Q: What does WC give for a (10-10) film of Ca2Cu3 (about 11 Å thick)?
A: The vacuum work function is 2.56 eV.

Task: estimate the HSE12s result for the (10-10) surface plane of Sc3PtZn3Si2 (scandium platinum zinc silicide) in P-62m, no. 189 (slab thickness = 5.6 Å).
Answer: vacuum work function 3.51 eV

Q: What does DFT (r2SCAN) give for Heusler Cu2TiIn(111) in Fm-3m, no. 225 (terminated by a half layer of In over Cu)?
A: The vacuum work function is 4.59 eV.

Task: estimate the DFT (r2SCAN) result for the (20-23) surface plane of NiP (nickel phosphide) in P63/mmc, no. 194 (treated as non-magnetic).
Answer: vacuum work function 5.26 eV

Task: estimate the MS2 result for the (110) surface plane of CsInBr3 (cesium indium bromide) in P-1, no. 2 (slab thickness = 8.4 Å).
Answer: vacuum work function 4.73 eV

Q: What does DFT (r2SCAN) give for Zr3CoNiPdAl3(11-21) in P-6, no. 174 (terminated by CoPd over Zr)?
A: The vacuum work function is 4.05 eV.

Task: estimate the DFT (r2SCAN) result for the (001) surface plane of HfMoSi (hafnium molybdenum silicide) in Pnma, no. 62.
Answer: vacuum work function 4.30 eV

Task: estimate the DFT (r2SCAN) result for the (221) surface of VWTc2 in Fm-3m.
Answer: vacuum work function 4.27 eV